| Formula | Space group | Case | Theory | Average in-plane normal stress (+ tensile, − compressive) [GPa] |
|---|---|---|---|---|
| Y3Rh2Ag | P4/mmm, tetragonal | (001) plane strained biaxially by -1.5% | r²SCAN | -2.300 |